Computed values

Within r²SCAN, a neutral vacancy on the nitrogen sublattice in CaN2Ti [Pmmn, #59] (2b position, fractional coordinates (0.25, 0.75, 0.52), nitrogen-rich conditions) is found to have a unrelaxed formation energy of 3.34 eV. Within r²SCAN, the (101) surface plane of Cu2S4Ti [Imma, #74] (top layer half a layer of S, then Cu and, on the other side, top layer half a layer of S, then S) is found to have a mean surface energy of 0.61 J/m² and a mean tensile surface stress averaged over directions of 0.3 N/m. cristobalite-like GeSe2 [I-42d, #122] (at 300 kelvin) was studied in r2SCAN+rVV10, where its median free path (heat carriers) equals 27 nm, its median speed (heat carriers) equals 1.6 km/s and its median lifetime (heat carriers) equals 16 ps. Within r2SCAN+rVV10, N2O6Pt [P21/c, #14] is found to have a bulk modulus of 35 GPa. Within HSE06, BrCl3Nb [C2/m, #12] is found to have a computed band gap of 1.99 eV. O4TcV [I41md, #109] (NM calculation) was studied in r2SCAN+U, where its shear modulus equals 121 GPa and its Young's modulus equals 316 GPa. Within r²SCAN, Ba substituting for Ca in cubic antiperovskite Ca3GeO [Pm-3m] (1 in 21) is found to have a lattice constant a of 4.744 Å, a mean distance from the doped site to its 2 nearest neighbours of 2.592 Å and a change in volume per atom of 2.539 %. Ag2Al3Pd2 [Imm2, #44] was studied in PET-OMAD-S (machine-learned potential) (remark: doubtful: the cell and its end members may not have kept one structure), where its energy of mixing from Ag4Al3 and Pd4Al3 in the Immm structure equals -24.91 meV/atom. The (010) surface plane of Ni5Pt [C2/m, #12] (top layer 2 Ni, then NiPt) was studied in r²SCAN, where its moment within spheres of topmost atoms (Ni) equals 0.96 μB and its moment within spheres of topmost atoms (Pt) equals 0.32 μB. Within PBEsol, Y4PbPTe2 [Imma] is found to have an elastic Debye temperature of 273.2 K. Within r²SCAN, AcCFN2 [P21/m, #11] is found to have a field gradient Vzz (Ac) of 28.4 ×10²¹ V/m², a field gradient's asymmetry (Ac) of 0.05, a field gradient Vzz (C) of -4.13 ×10²¹ V/m², a field gradient's asymmetry (C) of 0.01, a field gradient Vzz (F) of -1.96 ×10²¹ V/m² and a field gradient's asymmetry (F) of 0.70. Nb2V9 [C2/m, #12] (9 GPa) was studied in r²SCAN, where its density of states within about 0.4 eV of the Fermi level equals 1.463 states/eV per atom. Within r²SCAN, AlInLa [Pnma, #62] is found to have a mean Bader charge (La) of 1.24 e, a mean Bader charge (In) of -1.07 e and a mean Bader charge (Al) of -0.17 e. Electrons in Ca2Ti7O16 [R-3] was studied in r2SCAN + SOC (remark: The electrons are so heavy that they may hop rather than move in bands, which the calculation assumes), where its Seebeck coefficient at 300 K (doping 1e+18 per cm³) equals -806 μV/K, its Seebeck coefficient at 300 K (doping 1e+19 per cm³) equals -607 μV/K, its Seebeck coefficient at 300 K (doping 1e+20 per cm³) equals -409 μV/K and its Seebeck coefficient at 300 K (doping 1e+21 per cm³) equals -214 μV/K. Within HSE06 on a learned potential's paths, Mg migration by the vacancy mechanism in rock-salt MgS [Fm-3m] (charge: 2, path: the easiest) is found to have a migration barrier of 1.13 eV. Within HSE06, F5OV2 [P1, #1] is found to have a sizes of the largest moments within atomic spheres (V) of 1.49 μB and a sizes of the largest moments within atomic spheres (O) of 0.17 μB.